Task: estimate the r2SCAN+U ΔSCF, scaled to measurement result for BaGdCl₅ [C2/c].
Answer: estimated E_abs (Ce³⁺, lowest 4f→5d) 3.56 eV

Task: estimate the r2SCAN+U ΔSCF, scaled to measurement result for lithium strontium orthosilicate (Li₂SrSiO₄) [I4̄2m].
Answer: estimated E_abs (Ce³⁺, lowest 4f→5d) 3.51 eV